Calculated properties

LAK predicts that AlN [P63/mmc] has a unit cell volume (Z = 2) of 33.68 Å³.

PET-OMAD-S (machine-learned potential) predicts that rhombohedral AlBNSb [R3m] has a volume of the conventional unit cell (hexagonal axes, 12 atoms) of 172.6 Å³.

r²SCAN gives tetragonal ZnIn₂SiAs₄ [I4̄] a volume of the conventional unit cell of 395.4 Å³ and a number of atoms in the cell of 16.

r²SCAN gives CaCu2Ga2 [I4/mmm] a volume of the unit cell (Z = 2) of 176.1 Å³.

Stillinger-Weber (force field) gives CdHgTe2 [P3m1] a conventional cell volume of 541.4 Å³ and a number of atoms in the cell of 16.

r²SCAN gives hexagonal Ti₂NbRuN₄ [P6̄m2] a unit-cell volume of 80.95 Å³ and a number of atoms in the cell of 8.

PET-OMat-S (machine-learned potential) predicts that MgCd4Se5 [I-4] has a unit-cell volume of 585.3 Å³, a number of atoms in the cell of 20 and a volume per atom of 29.27 Å³.

r²SCAN+U gives orthorhombic Ti₅Nb₂O₁₄ [Cmmm] a volume of the conventional unit cell (84 atoms) of 919.8 Å³.

r²SCAN predicts that tetragonal YSc₂Pd₃ [P4/mmm] has a volume of the unit cell (6 atoms) of 114.1 Å³ and a volume per atom of 19.02 Å³.

GGA-PBE predicts that monoclinic Sc₂Ta₃C₅ [C2/m] has a unit cell volume (Z = 2) of 230.4 Å³.

PET-OMat-S (machine-learned potential) gives CdRu2P [Cmcm] a unit cell volume (16 atoms) of 249.5 Å³.

r²SCAN+rVV10 gives orthorhombic Ti₂Mo₃Si₃ [Fmm2] a unit-cell volume (Z = 8) of 922.2 Å³.

r²SCAN predicts that PdInF5 [C2221] has a conventional cell volume (Z = 4) of 394.2 Å³.

LDA predicts that orthorhombic Hg₃PbS₃Te [Pmn2₁] has a volume of the unit cell of 416.5 Å³, a number of formula units Z of 2 and a volume per atom of 26.03 Å³.

r²SCAN predicts that orthorhombic Eu₂NiRh [Amm2] has a volume of the conventional unit cell of 188.2 Å³ and a number of atoms in the cell of 8.

PBE+U predicts that ScFeF5 [Cmcm] has a unit cell volume (28 atoms) of 415.8 Å³.